AgMnF5 in P-1
functional: r2SCAN+U
plasma frequency: 1.28 eV
rms Fermi velocity: 2.08 ×10⁵ m/s
resistivity times mean free path: 65.8 ×10⁻¹⁶ Ω m²
lowest plasma frequency: 0.63 eV
highest plasma frequency: 1.96 eV
resistivity times mean free path along best axis: 30.0 ×10⁻¹⁶ Ω m²

Ag3InSn2 in Cmcm
functional: DFT (r2SCAN)
plasma frequency: 5.98 eV
rms Fermi velocity: 10.2 ×10⁵ m/s
resistivity times mean free path: 14.9 ×10⁻¹⁶ Ω m²
lowest plasma frequency: 5.84 eV
highest plasma frequency: 6.10 eV
resistivity times mean free path along best axis: 14.1 ×10⁻¹⁶ Ω m²

Ca2Pt3Ga in R-3m
functional: DFT (r2SCAN)
plasma frequency: 4.18 eV
rms Fermi velocity: 5.76 ×10⁵ m/s
resistivity times mean free path: 17.0 ×10⁻¹⁶ Ω m²
lowest plasma frequency: 4.05 eV
highest plasma frequency: 4.42 eV
resistivity times mean free path along best axis: 15.0 ×10⁻¹⁶ Ω m²

Sr2PdPtN2 in Pmmm
functional: DFT (r2SCAN)
plasma frequency: 4.41 eV
rms Fermi velocity: 6.19 ×10⁵ m/s
resistivity times mean free path: 16.3 ×10⁻¹⁶ Ω m²
lowest plasma frequency: 0.76 eV
highest plasma frequency: 5.90 eV
resistivity times mean free path along best axis: 10.9 ×10⁻¹⁶ Ω m²

TiTa2Te4 in C2/m
functional: DFT (r2SCAN)
plasma frequency: 1.43 eV
rms Fermi velocity: 2.29 ×10⁵ m/s
resistivity times mean free path: 59.5 ×10⁻¹⁶ Ω m²
lowest plasma frequency: 1.16 eV
highest plasma frequency: 1.69 eV
resistivity times mean free path along best axis: 42.2 ×10⁻¹⁶ Ω m²

SrIn in Cmcm
functional: DFT (r2SCAN)
plasma frequency: 3.51 eV
rms Fermi velocity: 5.97 ×10⁵ m/s
resistivity times mean free path: 26.1 ×10⁻¹⁶ Ω m²
lowest plasma frequency: 1.34 eV
highest plasma frequency: 5.50 eV
resistivity times mean free path along best axis: 11.6 ×10⁻¹⁶ Ω m²

YMg8Ag4 in I4/mmm
functional: DFT (r2SCAN)
plasma frequency: 4.49 eV
rms Fermi velocity: 5.79 ×10⁵ m/s
resistivity times mean free path: 15.5 ×10⁻¹⁶ Ω m²
lowest plasma frequency: 4.39 eV
highest plasma frequency: 4.69 eV
resistivity times mean free path along best axis: 14.3 ×10⁻¹⁶ Ω m²

Hf2S3 in R-3
functional: DFT (r2SCAN)
plasma frequency: 3.23 eV
rms Fermi velocity: 4.96 ×10⁵ m/s
resistivity times mean free path: 23.8 ×10⁻¹⁶ Ω m²
lowest plasma frequency: 1.62 eV
highest plasma frequency: 3.79 eV
resistivity times mean free path along best axis: 17.4 ×10⁻¹⁶ Ω m²

Sc4RuIn in C2/c
functional: DFT (r2SCAN)
plasma frequency: 2.11 eV
rms Fermi velocity: 2.00 ×10⁵ m/s
resistivity times mean free path: 24.1 ×10⁻¹⁶ Ω m²
lowest plasma frequency: 1.96 eV
highest plasma frequency: 2.35 eV
resistivity times mean free path along best axis: 20.1 ×10⁻¹⁶ Ω m²

In3Se2S2 in C2/m
functional: r2SCAN+rVV10
plasma frequency: 2.35 eV
rms Fermi velocity: 5.85 ×10⁵ m/s
resistivity times mean free path: 53.3 ×10⁻¹⁶ Ω m²
lowest plasma frequency: 1.04 eV
highest plasma frequency: 3.36 eV
resistivity times mean free path along best axis: 25.8 ×10⁻¹⁶ Ω m²

TiAgAl6 in P-6m2
functional: DFT (r2SCAN)
plasma frequency: 5.28 eV
rms Fermi velocity: 6.88 ×10⁵ m/s
resistivity times mean free path: 12.8 ×10⁻¹⁶ Ω m²
lowest plasma frequency: 4.28 eV
highest plasma frequency: 5.72 eV
resistivity times mean free path along best axis: 11.3 ×10⁻¹⁶ Ω m²

HfMoZn4 in F-43m
functional: DFT (r2SCAN)
plasma frequency: 2.55 eV
rms Fermi velocity: 3.04 ×10⁵ m/s
resistivity times mean free path: 24.4 ×10⁻¹⁶ Ω m²